tetragonal GaNaSe2 (I-42d, No. 122) / PBEsol / mean electronic relative permittivity 5.635 / long-wavelength refractive index (mean over directions) 2.374 / birefringence (extraordinary less ordinary index) 0.011
monoclinic ZnMgSSe (Cc, No. 9) / PBEsol / mean electronic relative permittivity 5.464 / long-wavelength refractive index (mean over directions) 2.337
triclinic Hg4Pb2Se3S3 (P1, No. 1), +3% equibiaxial strain in (001), other strain components zero / r2SCAN / mean electronic relative permittivity 8.153 / long-wavelength refractive index (mean over directions) 2.855
monoclinic AuKCsP (P21/m, No. 11), at a pressure of 2 GPa / r2SCAN (remark: doubtful) / mean electronic relative permittivity 6.544 / long-wavelength refractive index (mean over directions) 2.558
monoclinic Li3NaCl2I2 (C2, No. 5) / r2SCAN+D3(BJ) / mean electronic relative permittivity 2.706 / long-wavelength refractive index (mean over directions) 1.645
orthorhombic CsBrF2 (Pnnm, No. 58) / r2SCAN+D3(BJ)-ATM / mean electronic relative permittivity 2.308 / long-wavelength refractive index (mean over directions) 1.519